formula; space group; theory; entropy at 298.15 K [J/(mol K)]
NaScS2; R-3m; PET-OMAD-S (machine-learned potential); 111.36